* wurtzstannite CZGS: r²SCAN+rVV10 max. AOFM for longitudinal acoustic waves 19.13 10⁻¹⁵ s³/kg, Brillouin figure (n⁷p²/ρv)_max 103.3 10⁻⁹ m² s/kg, mean refractive index change per unit pressure -6.20 10⁻³ per GPa, stress-optical constant C$_{max}$ 27.4 per TPa